Calculated properties

Crystal  Symmetry  Functional  Mean atomic volume [A^3/atom]
MgC₂ (magnesium acetylide)  No. 136  GGA-PBEsol  13